Calculated properties

At the r2SCAN level, Sc5In4Al in P4/mmm shows an electrons per atom (filled shells, Al 3p) of 2.5 and a band centre from the Fermi level (filled shells, Al 3p) of -2.44 eV.
At the PBE0 level, substitutional aluminum on the magnesium site complexed with substitutional sodium on the magnesium site in magnesium oxide shows a binding energy (positive if they attract) (Al_Mg(+1) + Na_Mg(-1) → Al_Mg–Na_Mg(0)) of 0.41 eV.
At the HSE06 level, Cu2OsBr6 in R-3 shows a calculated least direct gap of 1.12 eV.
According to PBEsol, yttrium monocarbide in Cmcm (keeping the YB lattice) (remark: without LO-TO splitting) has a highest zone-center phonon of 526 cm-1.
According to HSE06, holes in A-type dysprosium oxide has a highest power factor over relaxation time (300 K) of 14 ×10¹⁰ W/(m K² s), a highest power factor over relaxation time (600 K) of 40 ×10¹⁰ W/(m K² s) and a highest power factor over relaxation time (900 K) of 64 ×10¹⁰ W/(m K² s).
At the HSE06 level, H3O2 in C2/c shows a calculated least direct gap of 6.54 eV and a calculated band gap with spin-orbit coupling of 6.29 eV.
According to r2SCAN, Sc6TeO12 in R-3 has an electron Frohlich coupling of 3.78, an electron polaron binding of 311 meV and a mean longitudinal polar phonon of 78 meV.
At the r2SCAN level, SrLaSi4N7 in P63mc shows an electrons per atom (filled shells, La 5d) of 1.4, a band centre from the valence band top (filled shells, La 5d) of -3.01 eV, an electrons per atom (filled shells, La 4f) of 0.3, a band centre from the valence band top (filled shells, La 4f) of -1.62 eV, an electrons per atom (filled shells, Si 3p) of 1.2 and a band centre from the valence band top (filled shells, Si 3p) of -4.80 eV.
According to r2SCAN, Ca3HfPt4 in P4/mmm (remark: metallic, and in good metals electrons carry most of the heat) has a bulk over shear modulus of 2.77, a longitudinal sound speed of 3.51 km/s, a transverse sound speed of 1.74 km/s, a mean sound speed of 1.95 km/s, a Debye temperature of 212 K and a minimum lattice thermal conductivity of 0.52 W/(m K).
According to r2SCAN, Ra2MgPaO6 in Fm-3m has a Curie temperature of 139 K, a mean field temperature of 183 K, a Curie Weiss temperature of 183 K and a magnon bandwidth of 787 meV.
According to PBEsol, Ga substituting for Zn (site 2 of 2) in MgRh4Zn2Ge in P4/mmm (1 in 8) has a substitution energy of -0.8 eV.
According to r2SCAN, Hf6PtBi2 in P-62m has a states at the Fermi level of 0.50 per eV per atom.
According to HSE06 + SOC, InGaAsP in R3m has a undoped conductivity over relaxation time (300 K) of 5.2e-06 ×10¹⁸ per Ω m s, a undoped conductivity over relaxation time (600 K) of 0.0058 ×10¹⁸ per Ω m s and a undoped conductivity over relaxation time (900 K) of 0.081 ×10¹⁸ per Ω m s.
According to r²SCAN+rVV10, BaZr4Te8 in R-3m has a states at the Fermi level of 0.38 per eV per atom.
According to r²SCAN + SOC, electrons in ZnAlBS4 in I-4 has a highest power factor over relaxation time (300 K) of 9.8 ×10¹⁰ W/(m K² s), a highest power factor over relaxation time (600 K) of 27 ×10¹⁰ W/(m K² s) and a highest power factor over relaxation time (900 K) of 49 ×10¹⁰ W/(m K² s).
According to r2SCAN, α-rubidium azide in I4/mcm has a nearest neighbours (N–N) of 1.18 Å and a nearest neighbours (Rb–N) of 3.10 Å.
At the r2SCAN level, Ni3AgSb8 in R-3 shows an interband ε2 (3 eV) of 19 and an interband ε2 (5 eV) of 5.1.
At the PBEsol level, Ti4ZnInP2 in P-6m2 shows a lowest optical phonon at the zone centre (negative if imaginary) of 76.04 cm⁻¹.
At the r2SCAN level, In3AlAs4 in R3m (+0.8% uniaxial strain along [11-20]) shows an energy relative to the unstrained cell of 0.454 meV/atom and a uniaxial stress, positive in tension of 0.670 GPa.
According to r2SCAN, LaRh2GaAs in P4/nmm has a colour CIELAB (L*) of 73, a colour CIELAB (a*) of 1, a colour CIELAB (b*) of -2 and a colour CIELAB (C*) of 2.
According to r²SCAN + SOC, holes in BiSbTe2S in R3m (remark: The undoped crystal's own electrons and holes change the coefficient by 10 μV/K or more up to 10¹⁸ per cm³ at 300 K, up to 10¹⁹ at 600 K and up to 10²⁰ at 900 K, and the second set's often at heavier doping and lower temperature too. Those values hang on the gap, and on giving electrons and holes the same relaxation time. r2SCAN usually makes a gap too narrow. HSE06 gives these bands a gap of 0.05 eV) has a Seebeck coefficient at 900 K (doping 1e+19 per cm³) of 86 μV/K, a Seebeck coefficient at 900 K (doping 1e+20 per cm³) of 258 μV/K and a Seebeck coefficient at 900 K (doping 1e+21 per cm³) of 132 μV/K.
According to r²SCAN+rVV10, RbKSiTeS2 in C2/m has an electron mass (at 17° from the normal to the bc plane) of 0.70 m_e, an electron mass (along b) of 0.81 m_e and an electron mass (at 17° from c) of 3.1 m_e.
At the LDA level, substitutional gallium on the germanium site (site 2 of 3) in ZrNi6Ge6 in P-31m (sublattice concentration 1/18) (remark: doubtful: it includes the strain energy of another functional's geometry) shows a substitution energy of -0.5 eV.
According to r2SCAN, Au3Ge2Sb2 in P-1 has a reflectance (450 nm) of 82 %, a reflectance (550 nm) of 81 %, a reflectance (633 nm) of 83 % and a reflectance (650 nm) of 84 %.